Calculated properties

crystal & symmetry & case & method & result \\
\hline
barium zinc oxysulfide (BaZnOS) & P3m1, trigonal & - & r2SCAN & formation enthalpy -2.0 eV/atom \\
Rb3SiTe3 & C2/m, monoclinic & - & r2SCAN+rVV10 & energy above the ground-state hull 0.0 meV/atom; atomisation energy per atom 3.10 eV/atom; crystallographic density Dx 3.94 g cm⁻³; formation enthalpy with spin-orbit coupling -0.977 eV/atom \\
Ca5Pd2Sb & I4/mcm, tetragonal & - & r2SCAN & Ca 3d PDOS at EF (states/eV/Ca atom) 0.34; Pd 4d PDOS at EF (states/eV/Pd atom) 0.091; Sb 5s PDOS at EF (states/eV/Sb atom) 0.012; Sb 5p PDOS at EF (states/eV/Sb atom) 0.32 \\
La21Mn8Sn7C12 & Fm-3m, cubic & - & r2SCAN & La 5d orbital occupancy per atom 2.0; centroid of the occupied La 5d PDOS (EF = 0) -1.96 eV; La 4f orbital occupancy per atom 0.1; centroid of the occupied La 4f PDOS (EF = 0) -1.64 eV; Mn 3d orbital occupancy per atom 5.6; centroid of the occupied Mn 3d PDOS (EF = 0) -2.78 eV \\
CdPtGeO5 & C2/c & Co on Pt's site, in equilibrium with the phases into which the crystal would decompose & r2SCAN with HSE06 band edges & defect formation energy at mid-gap -0.17 eV \\
Ta2NbP & - & film, in (010) orientation,, with a thickness of about 14 Å, orientation given in the ordered crystal's own axes & GAM & work function φ 4.3 eV \\
BaZn2(AsO4)2 & R-3, rhombohedral & - & r2SCAN & average on-site harmonic force constant for barium 58 N/m; average on-site harmonic force constant for zinc 145 N/m; average on-site harmonic force constant for arsenic 772 N/m; average on-site harmonic force constant for oxygen 246 N/m \\
1T-vanadium diselenide & - & biaxially strained by -0.8% in the (0001) plane & rVV10 & lowest zone-center optical phonon frequency (negative if imaginary) 136.4 1/cm \\